Simulation summary

In experiments on undoped ZnCu2GeS4 (stannite, I-42m), the band gap is 2.25 eV (300 K, direct).
Q: What does CAM-B3LYP+SOC give for a Pb-on-Zn substitution (Pb_Zn) in stannite ZnCu2GeS4 (sublattice concentration 1/4)?
A: The theoretical widest gap near the Fermi level is 3.448 eV and the theoretical gap between filled and empty levels is 3.448 eV.

Experiment gives ZnS (P63mc) a band gap of 3.91 eV (2H, 2 K, gap at Gamma).
Q: What does HSE06 give for hexagonal ZnS?
A: The theoretical widest gap near the Fermi level is 3.349 eV and the theoretical gap between filled and empty levels is 3.349 eV.

Experiment gives undoped ZrO2 (phase not stated) a band gap of 5.8 eV (indirect).
Q: What does DD-r2SCANH give for a Cd-on-Zr substitution (Cd_Zr) in polar orthorhombic ZrO2 (x_Cd = 12.5%)?
A: The theoretical widest gap near the Fermi level is 3.770 eV, the theoretical gap between filled and empty levels is 1.567 eV, the net spin moment of the cell is 2 μB and the largest spin moment on one atom is 0.526 μB.

Q: What does r2SCAN+D3(BJ) give for a neutral In vacancy (site 1 of 4) in In4Ga3P7 (Cm) (42-atom cell) (remark: doubtful)?
A: The theoretical widest gap near the Fermi level is 0.497 eV.

Task: estimate the HSE06 result for VOF2 (P2_1/c) (remark: doubtful).
Answer: theoretical widest gap near the Fermi level 3.173 eV

Q: What does HSE06 give for a neutral Br vacancy (site 2 of 2) in Cs4HClBr2 (P2/m) (32-atom cell)?
A: The theoretical widest gap near the Fermi level is 2.812 eV, the theoretical gap between filled and empty levels is 0.693 eV, the net spin moment of the cell is 1 μB and the largest spin moment on one atom is 0.018 μB.

Q: What does WC give for a Pt-on-Cu substitution (Pt_Cu) in GaCuMg2S4 (I-42m) (sublattice concentration 1/5)?
A: The theoretical widest gap near the Fermi level is 0.694 eV and the theoretical gap between filled and empty levels is 0.232 eV.

Measurements on V2Mg3O8 (Cmce) find an optical gap of 3.85 eV (fundamental absorption boundary, optical absorption).
Task: estimate the LDA result for V2Mg3O8 (Cmce).
Answer: theoretical widest gap near the Fermi level 3.293 eV and theoretical gap between filled and empty levels 3.293 eV